Simulation summary

r2SCAN meta-GGA gives GaAlNAs [P3m1] a unit cell volume (4 atoms) of 66.12 Å³.

PET-OMAD-S (machine-learned potential) predicts that cadmium zinc telluride (Cd4ZnTe5) [I-4m2] has a volume of the conventional unit cell of 658.9 Å³ and a number of formula units Z of 2.

DFT (PBE) predicts that Rb2MnF6 [Fm-3m] has a volume of the unit cell of 663.1 Å³ and a number of formula units Z of 4.

MS1 gives InGa2BAs2P2 [Cm] a conventional cell volume of 328.2 Å³ and a number of atoms in the cell of 16.